Simulation summary

According to r²SCAN+rVV10, Ni8As2P in C2/m ((001) biaxial strain, ε = +1.6%) has a density of states within about 0.4 eV of the Fermi level of 0.526 states/eV per atom, an energy relative to the unstrained cell of 3.899 meV/atom and a mean in-plane stress, positive in tension of 3.401 GPa. At the DFT (r2SCAN) level, amorphous SiO2/largely crystalline HfO2 with a mixed oxide layer of 50% Dy and 50% Y (remark: a learned potential made the glass) shows a threshold shift of -0.301 V, an added thickness of 2.573 Å and an energy per cation from its crystalline oxide of -0.036 eV. According to r²SCAN+rVV10, PuNaI4 in C2/m has a cohesive energy of 3.19 eV/atom, a density of 5.25 g/cm³ and a formation energy with spin-orbit coupling of -1.383 eV/atom. According to DFT (r2SCAN), AlInAu6Sr2 in C2/m has a reflectance (450 nm) of 64 %, a reflectance (550 nm) of 64 %, a reflectance (633 nm) of 66 % and a reflectance (650 nm) of 67 %. At the r²SCAN+rVV10 level, C7H7N2NdO8 in P-1 shows an elastic constant (C45) of -7.1 GPa, an elastic constant (C46) of 0.7 GPa and an elastic constant (C56) of -7.5 GPa. According to r²SCAN+rVV10, Ra2H2Po in I4/mmm has a field gradient Vzz (Ra) of 12.5 ×10²¹ V/m², a field gradient's asymmetry (Ra) of 0.00, a field gradient Vzz (H) of -0.015 ×10²¹ V/m², a field gradient's asymmetry (H) of 0.00, a quadrupole coupling size (H) of 0.0011 MHz and a highest NQR line (H) of 0.0008 MHz. According to DFT (r2SCAN), the (114) Cr5B3 surface in I4/mcm (NM calculation) has a surface energy of 3.7 J/m². At the rev-vdW-DF2 level, Pt4TiSSe9 in P3m1 shows a volume of 21 Å³ per atom. At the DFT (r2SCAN) level, Pd12Mn3Sc in P4/mmm shows a magnetic moment of 0.9 μB per atom. According to r²SCAN+rVV10 shifted to the HSE06 gap, FrTlS4 in P1 has a refractive index at 589 nm (at 32° from b) of 2.43, a refractive index at 589 nm (at 44° from a) of 2.76 and a refractive index at 589 nm (at 53° from a) of 2.94. At the MACE-MPA-0 (machine-learned potential) level, Y2ZnGa in P4/mmm shows an elastic constant C44 of 41.87 GPa, a Poisson's ratio (Hill average) of 0.284, a longitudinal speed of sound in a polycrystal of 4.392 km/s, a transverse speed of sound in a polycrystal of 2.413 km/s and an elastic Debye temperature of 281.8 K. At the DFT (r2SCAN) level, Al2Cu2Co2TiHf in P-4m2 shows a field gradient Vzz (Cu) of 0.10 ×10²¹ V/m², a field gradient's asymmetry (Cu) of 0.01, a quadrupole coupling size (Cu) of 0.543 MHz and a highest NQR line (Cu) of 0.272 MHz.